Computed values

[r2SCAN+rVV10] Ti(0001) (P63/mmc) on top of Sb2TeSe2(0001) (R3m) (remark: this method failed a lab check: work of separation): interfacial work of separation = 2.56 J m⁻²
[r2SCAN+rVV10] Fe3Al(100) (Fm-3m) on top of TmMg(100) (Pm-3m): interfacial work of separation = 3.22 J m⁻², shortest nearest-neighbor distance across the interface = 2.59 Å, contact potential across the interface = 0.820 eV
[r2SCAN+rVV10] HfO2(100) (polar orthorhombic hafnia type)–Ni(001) interface (remark: this method failed a lab check: a work of adhesion's change between two substrates): interfacial work of separation = 1.78 J m⁻², W_ad (capped at 2γ_metal) = 1.78 J m⁻², contact angle = 113 deg
[r2SCAN+rVV10] TiAl(101) on Ti-ended Ti2SC(0001) (211 MAX structure): interfacial work of separation = 3.92 J m⁻², W_ad (capped at 2γ_metal) = 3.92 J m⁻², contact angle = 24.0 deg, interfacial distance = 2.44 Å
[r2SCAN+rVV10] Pbca HfO2(001) on I4/mmm SrO2(001): interfacial work of separation = 1.41 J m⁻², shortest nearest-neighbor distance across the interface = 2.19 Å, interface dipole (ID) = 2.97 eV
[r2SCAN+rVV10] PtCoO2(0001) (R-3m) on top of LaGa2(0001) (P6/mmm): interfacial work of separation = 5.25 J m⁻², shortest nearest-neighbor distance across the interface = 2.22 Å, contact potential across the interface = 4.46 eV
[r2SCAN+rVV10] Sn(110) (I41/amd) on top of Nb2Se3(10-1) (P21/m): interfacial work of separation = 0.65 J m⁻², shortest nearest-neighbor distance across the interface = 2.84 Å, contact potential across the interface = -0.34 eV
[r2SCAN+rVV10] BeS(100) (F-43m) on top of BAs(100) (F-43m), lattice match 3: interfacial work of separation = 2.14 J m⁻², distance between the closest film and substrate atoms = 1.89 Å, interfacial dipole step Δ_dip = 1.39 eV
[r2SCAN+rVV10] CuNbO3(110) (C2/m) on top of TeO2(101) (P41212): interfacial work of separation = 0.752 J m⁻², shortest nearest-neighbor distance across the interface = 1.87 Å, interface dipole (ID) = 1.10 eV
[r2SCAN+rVV10] Pnma GeS(100) on P-4m2 AlInP2(100) [zincblende (110)]: interfacial work of separation = 0.409 J m⁻², shortest nearest-neighbor distance across the interface = 2.38 Å, interface dipole (ID) = -0.281 eV
[r2SCAN+rVV10] Pm-3m LaB6(111) on Fm-3m AcH2(110): interfacial work of separation = 1.13 J m⁻², shortest nearest-neighbor distance across the interface = 2.65 Å, contact potential across the interface = 2.02 eV
[r2SCAN+rVV10] Ir(001) on BaO(001) (rock salt structure) (remark: this method failed a lab check: a work of adhesion's change between two substrates): interfacial work of separation = 1.38 J m⁻², W_ad (capped at 2γ_metal) = 1.38 J m⁻², contact angle = 128 deg
[r2SCAN+rVV10] Au(001) on NbSi2(11−21) (C40 structure): interfacial work of separation = 2.70 J m⁻², W_ad (capped at 2γ_metal) = 2.70 J m⁻², interfacial distance = 1.93 Å
[r2SCAN+rVV10] Al2O3(100) (C2/m) on top of OsAs2(010) (Pnnm): interfacial work of separation = 0.631 J m⁻², shortest nearest-neighbor distance across the interface = 2.73 Å, interface dipole (ID) = 0.877 eV
[r2SCAN+rVV10] ZrO2(100) (Pca21) on top of Ba3SiO5(001) (I4/mcm): interfacial work of separation = 1.34 J m⁻², shortest nearest-neighbor distance across the interface = 1.93 Å, interface dipole (ID) = 3.40 eV
[r2SCAN+rVV10] ZrH2(101) (I4/mmm) on top of TaN(100) (Fm-3m): interfacial work of separation = 2.58 J m⁻², shortest nearest-neighbor distance across the interface = 1.98 Å, contact potential across the interface = 0.494 eV